DFT results

According to hybrid DFT (HSE06), cubic ReO3 in Pm-3m has a unit cell volume (4 atoms) of 51.79 Å³. According to r2SCAN+rVV10, AgGe$_{2}$P$_{3}$ in Cc has a unit cell volume (24 atoms) of 496.1 Å³. At the DFT (r2SCAN) level, TiRuGe in P$\bar{6}$2m shows a unit cell volume (9 atoms) of 134.4 Å³. According to PET-OMat-S (machine-learned potential), FeCo$_{3}$Ge in Cmcm has a unit cell volume of 231.6 Å³ and a number of formula units Z of 4. According to hybrid DFT (HSE06), HfV$_{2}$Ga$_{4}$ in I4/mmm has a unit cell volume (14 atoms) of 211.6 Å³ and a volume per atom of 15.11 Å³. According to PET-MAD-S 1.6 (machine-learned potential), alpha-MgH2 in P42/mnm has a unit cell volume (6 atoms) of 59.97 Å³. At the SevenNet-0 (machine-learned potential) level, Au$_{3}$AgBi$_{2}$ in I4/mmm shows a unit cell volume (Z = 2) of 302.9 Å³. According to DFT (r2SCAN), Ni$_{2}$GaO$_{4}$ in Fd$\bar{3}$m has a unit cell volume of 549.4 Å³ and a number of atoms in the cell of 56. At the DFT (r2SCAN) level, CdZnSe$_{2}$ in P3m1 shows a unit cell volume of 102.4 Å³ and a number of atoms in the cell of 4. At the DFT (r2SCAN) level, HgAs$_{2}$O$_{6}$ in P$\bar{3}$1m shows a unit cell volume (Z = 1) of 103.7 Å³. At the r2SCAN+rVV10 level, Na$_{4}$CdAs$_{2}$ in R$\bar{3}$m shows a unit cell volume (hexagonal axes, Z = 3) of 584.0 Å³. According to PBEsol+D3(BJ), indium phosphide (InP) has a unit cell volume of 196.1 Å³ and a number of atoms in the cell of 8. At the SOGGA11 level, Al2BP3 in Imm2 shows a unit cell volume of 205.1 Å³ and a number of formula units Z of 2. According to DFT (r2SCAN), Zn$_{4}$TeSe$_{3}$ in P$\bar{4}$3m has a unit cell volume of 193.1 Å³, a number of atoms in the cell of 8 and a volume per atom of 24.14 Å³. At the DFT (PBEsol) level, Sc$_{4}$CNO$_{2}$ in I4/mmm shows a unit cell volume (Z = 2) of 179.3 Å³ and a volume per atom of 11.21 Å³. At the hybrid DFT (HSE06) level, Si$_{2}$BP in Pna2$_{1}$ shows a unit cell volume of 241.6 Å³ and a number of formula units Z of 4. According to PET-OMAD-S (machine-learned potential), HfSiC$_{2}$ in P6$_{3}$mc has a unit cell volume of 104.5 Å³ and a number of atoms in the cell of 8. At the DFT (PBE) level, Pt$_{2}$Ni$_{2}$SiGe$_{3}$ in Pm shows a unit cell volume of 120.5 Å³, a number of formula units Z of 1 and a volume per atom of 15.06 Å³. At the DFT (r2SCAN) level, LaAu$_{2}$GaAl in P4/nmm shows a unit cell volume of 208.1 Å³, a number of atoms in the cell of 10 and a volume per atom of 20.81 Å³. According to PET-OMat-S (machine-learned potential), Sr$_{2}$CoTeO$_{6}$ in I4/m has a unit cell volume (Z = 2) of 260.0 Å³ and a volume per atom of 13.00 Å³. At the PET-MAD-S 1.6 (machine-learned potential) level, Al2CS in R-3m shows a unit cell volume (hexagonal axes, Z = 3) of 143.2 Å³. At the DFT (r2SCAN) level, Lu$_{3}$MgCu$_{4}$Sn$_{4}$ in P$\bar{4}$3m shows a unit cell volume of 252.4 Å³ and a number of formula units Z of 1. At the DFT (r2SCAN) level, Fe3Pd6Au in P21/m shows a unit cell volume of 293.4 Å³ and a number of atoms in the cell of 20. At the DFT (r2SCAN) level, V$_{5}$In in Cmmm shows a unit cell volume of 173.8 Å³, a number of atoms in the cell of 12 and a volume per atom of 14.48 Å³. According to DFT (PBEsol), ZrIn$_{2}$Si in I4/mmm has a unit cell volume (Z = 2) of 157.0 Å³. According to DFT (PBEsol), CaZn$_{2}$Sb$_{2}$ in P$\bar{3}$m1 has a unit cell volume of 124.3 Å³ and a number of formula units Z of 1. At the hybrid DFT (HSE06) level, FeB-type MnB in Pnma (remark: doubtful) shows a unit cell volume (Z = 4) of 74.17 Å³. At the MS-B86bl level, Ag2Au3Zn in P4/mmm shows a unit cell volume of 99.22 Å³ and a number of formula units Z of 1. At the DFT (LDA) level, SnGe4Se5 in Cm shows a unit cell volume (20 atoms) of 449.6 Å³. At the r2SCANh level, AuGa$_{19}$Sn$_{5}$O$_{40}$ in Cm shows a unit cell volume (Z = 2) of 1508 Å³. At the rev-vdW-DF2 level, TiNH in F$\bar{4}$3m shows a unit cell volume (12 atoms) of 101.2 Å³. At the DFT (r2SCAN) level, η-carbide Mo$_{6}$Ni$_{6}$C shows a unit cell volume (Z = 8) of 1270 Å³.